| compound | space group | theory | remark | formation energy from the elements [eV atom⁻¹] | experiment |
|---|---|---|---|---|---|
| Al7Pt4Ca3 | C2/m, monoclinic | DFT (r2SCAN) | - | -0.93 | - |
| VTa2Si2Ge | Cmmm, orthorhombic | optPBE-vdW | - | -0.10 | - |
| Pd3Mg2Sr | P6/mmm, hexagonal | DFT (r2SCAN) | - | -0.61 | - |
| CeLaN2I | P21/m, monoclinic | r2SCAN+rVV10 | - | -1.80 | - |
| BaFe2TiO6 | R3m | r2SCAN+U | - | -2.53 | - |
| Pb6S5Se | C2/m, monoclinic | DFT-PBEsol | - | -0.56 | - |
| Hf2Ni2Pd2InAl | P-4m2 | DFT (r2SCAN) | - | -0.62 | - |
| MnScGe | I4/mmm, tetragonal | optPBE-vdW | - | -0.53 | - |
| CuCdAlTe3 | Cm | DFT (r2SCAN) | - | -0.46 | - |
| Hf3MgN4 | Pm-3m, cubic | BEEF-vdW | - | -1.61 | - |
| Sn4RhNi3Ca2 | P-4m2, tetragonal | DFT (r2SCAN) | - | -0.46 | - |
| Ba3WO6 | Fm-3m | DFT (r2SCAN) | - | -2.84 | - |
| IrRh6Ni5 | Cmmm, orthorhombic | DFT (r2SCAN) | - | 0.04 | - |
| rutile CrO2 | - | r2SCAN+U | - | -2.08 | formation enthalpy = -598 kJ/mol (298 K) |
| Pb2TeO5 | C2/c, monoclinic | DFT (r2SCAN) | - | -1.25 | - |
| Nb2CoBa3O9 | P-3m1, trigonal | DFT (r2SCAN) | - | -2.97 | - |
| Hg4SSe2Te | Pmm2, orthorhombic | DFT (r2SCAN) | - | -0.22 | - |
| NbZrSi2 | P-1, triclinic | DFT (r2SCAN) | - | -0.74 | - |
| AgLaCdCa | P4mm, tetragonal | PET-OMat-S (machine-learned potential) | - | -0.33 | - |
| ScLiO2 | R-3m | DFT-PBEsol | - | -2.92 | - |
| Al2InNi3 | P4/mmm, tetragonal | DFT-PBEsol | - | -0.49 | - |
| Rb2P5N | Fmmm | r2SCAN+D3(BJ) | - | 0.00 | - |
| TiNbZn | C2/m | DFT (r2SCAN) | - | -0.10 | - |
| ZnMoO4 | P2/c | r2SCAN+U | - | -1.90 | ZnMoO4 (P-1): formation enthalpy = -1139.7 kJ/mol |
| Ni3Sb5Te | P2/m, monoclinic | DFT (r2SCAN) | - | -0.20 | - |
| TbS2 | P4/nmm | DFT (r2SCAN) | - | -1.94 | - |
| Cs2AsBr5 | I4mm | DFT-PBEsol | - | -1.31 | - |
| Ce3CCl5 | C2/c, monoclinic | r2SCAN+U | - | -2.23 | - |
| AgRhY | P63/mmc, hexagonal | DFT (r2SCAN) | - | -0.48 | - |
| SnBa2Sb2 | Immm, orthorhombic | AM05 | doubtful: it includes the strain energy of another functional's geometry | -0.80 | - |
| Cd2SeTe | P3m1 | DFT-PBEsol | - | -0.46 | - |
| In2Sr2Se5 | Ima2, orthorhombic | AM05 | doubtful: it includes the strain energy of another functional's geometry | -1.22 | - |